First-principles data

KNi2S3 (R-3m, #166) by r²SCAN, of the electrons alone => refractive index 3.206